Simulation summary

According to r2SCAN, lithium zinc orthogermanate (Li2ZnGeO4) [Pc] has an isochoric heat capacity C_V at T = 50 K of 16.8 J/(mol K), an isochoric heat capacity C_V at T = 100 K of 49.6 J/(mol K), an isochoric heat capacity C_V at T = 200 K of 108.8 J/(mol K), an isochoric heat capacity C_V at T = 298 K of 144.8 J/(mol K), an isochoric heat capacity C_V at T = 600 K of 182.4 J/(mol K) and an isochoric heat capacity C_V at T = 1000 K of 192.8 J/(mol K).
At the r2SCAN level, beta-Y5Mg24 shows an isochoric heat capacity C_V at T = 50 K of 188 J/(mol K), an isochoric heat capacity C_V at T = 100 K of 455 J/(mol K), an isochoric heat capacity C_V at T = 200 K of 635 J/(mol K), an isochoric heat capacity C_V at T = 298 K of 682 J/(mol K), an isochoric heat capacity C_V at T = 600 K of 713 J/(mol K) and an isochoric heat capacity C_V at T = 1000 K of 719 J/(mol K).
At the r2SCAN level, PtIn6Si2O9 [Fm-3m] shows an isochoric heat capacity C_V at T = 50 K of 77 J/(mol K), an isochoric heat capacity C_V at T = 100 K of 178 J/(mol K), an isochoric heat capacity C_V at T = 200 K of 293 J/(mol K), an isochoric heat capacity C_V at T = 298 K of 351 J/(mol K), an isochoric heat capacity C_V at T = 600 K of 416 J/(mol K) and an isochoric heat capacity C_V at T = 1000 K of 436 J/(mol K).
At the r2SCAN+rVV10 level, MgGa2Te4 [I-4] shows an isochoric heat capacity C_V at T = 50 K of 73.5 J/(mol K), an isochoric heat capacity C_V at T = 100 K of 123.9 J/(mol K), an isochoric heat capacity C_V at T = 200 K of 158.2 J/(mol K), an isochoric heat capacity C_V at T = 298 K of 166.6 J/(mol K), an isochoric heat capacity C_V at T = 600 K of 172.9 J/(mol K) and an isochoric heat capacity C_V at T = 1000 K of 173.6 J/(mol K).
According to r2SCAN, CaNi4B [P6/mmm] has an isochoric heat capacity C_V at T = 50 K of 25.8 J/(mol K), an isochoric heat capacity C_V at T = 100 K of 72.6 J/(mol K), an isochoric heat capacity C_V at T = 200 K of 114.6 J/(mol K), an isochoric heat capacity C_V at T = 298 K of 130.2 J/(mol K), an isochoric heat capacity C_V at T = 600 K of 144.0 J/(mol K) and an isochoric heat capacity C_V at T = 1000 K of 147.6 J/(mol K).
At the r2SCAN level, Y6Al2O [Fm-3m] shows an isochoric heat capacity C_V at T = 50 K of 76.5 J/(mol K), an isochoric heat capacity C_V at T = 100 K of 151.2 J/(mol K), an isochoric heat capacity C_V at T = 200 K of 198.9 J/(mol K), an isochoric heat capacity C_V at T = 298 K of 212.4 J/(mol K), an isochoric heat capacity C_V at T = 600 K of 221.4 J/(mol K) and an isochoric heat capacity C_V at T = 1000 K of 223.2 J/(mol K).
At the r2SCAN+rVV10 level, ordered RhTeI0.5Br0.5 [Cm] shows an isochoric heat capacity C_V at T = 50 K of 27.9 J/(mol K), an isochoric heat capacity C_V at T = 100 K of 53.4 J/(mol K), an isochoric heat capacity C_V at T = 200 K of 68.1 J/(mol K), an isochoric heat capacity C_V at T = 298 K of 71.7 J/(mol K), an isochoric heat capacity C_V at T = 600 K of 74.1 J/(mol K) and an isochoric heat capacity C_V at T = 1000 K of 74.4 J/(mol K).
According to r2SCAN+U, orthorhombic Li2NiO2 has an isochoric heat capacity C_V at T = 50 K of 5.5 J/(mol K), an isochoric heat capacity C_V at T = 100 K of 23.0 J/(mol K), an isochoric heat capacity C_V at T = 200 K of 64.0 J/(mol K), an isochoric heat capacity C_V at T = 298 K of 88.5 J/(mol K), an isochoric heat capacity C_V at T = 600 K of 113.5 J/(mol K) and an isochoric heat capacity C_V at T = 1000 K of 120.5 J/(mol K).